Q: What does r2SCAN give for monoclinic GaIr₅Ti₆ [C2/m]?
A: The D(E_F) with spin-orbit interaction is 0.26 per eV per atom.

Q: What does r2SCAN give for ScIrAl [P-62m]?
A: The D(E_F) with spin-orbit interaction is 0.61 per eV per atom and the E_coh (SOC) is 5.65 eV/atom.

Task: estimate the r2SCAN result for tetragonal Ir₄PtSc₅ [P4/mmm].
Answer: D(E_F) with spin-orbit interaction 0.32 per eV per atom and E_coh (SOC) 6.21 eV/atom

Task: estimate the r2SCAN result for monoclinic CoIr₂ [Cm].
Answer: D(E_F) with spin-orbit interaction 0.85 per eV per atom and E_coh (SOC) 5.79 eV/atom

Q: What does r2SCAN give for monoclinic IrMg₁₃ [C2/m]?
A: The D(E_F) with spin-orbit interaction is 0.31 per eV per atom and the E_coh (SOC) is 2.15 eV/atom.

Task: estimate the r2SCAN+U+rVV10 result for TlCu3Br8 [Pm].
Answer: D(E_F) with spin-orbit interaction 0.36 per eV per atom

Task: estimate the r2SCAN result for orthorhombic PtScSi₂ [Pnma].
Answer: D(E_F) with spin-orbit interaction 0.37 per eV per atom and E_coh (SOC) 5.51 eV/atom

Q: What does r2SCAN give for rhombohedral Mn₃OsTa₂ [R-3m]?
A: The D(E_F) with spin-orbit interaction is 0.81 per eV per atom and the E_coh (SOC) is 5.62 eV/atom.

Task: estimate the r2SCAN result for tetragonal GaPt₂SiSr [P4/nmm].
Answer: D(E_F) with spin-orbit interaction 0.53 per eV per atom

Task: estimate the r2SCAN result for orthorhombic OSnTi₃ [Cmcm].
Answer: D(E_F) with spin-orbit interaction 0.69 per eV per atom

Task: estimate the r2SCAN result for orthorhombic Mo₅TaV₆ [Cmmm].
Answer: D(E_F) with spin-orbit interaction 0.92 per eV per atom

Task: estimate the r2SCAN result for monoclinic Au₂Ni₂Zn₃ [C2/m].
Answer: D(E_F) with spin-orbit interaction 0.45 per eV per atom

Q: What does r2SCAN give for La2Pd4AgSb3 [P-4m2]?
A: The D(E_F) with spin-orbit interaction is 0.33 per eV per atom.

Task: estimate the r2SCAN result for monoclinic Ag₅Au₄In [C2/m].
Answer: D(E_F) with spin-orbit interaction 0.25 per eV per atom

Task: estimate the r2SCAN result for tetragonal AuNbPd₁₄ [P4/mmm].
Answer: D(E_F) with spin-orbit interaction 0.83 per eV per atom

Q: What does r2SCAN give for monoclinic Ir₃Zn₇ [C2/m]?
A: The D(E_F) with spin-orbit interaction is 0.27 per eV per atom and the E_coh (SOC) is 3.18 eV/atom.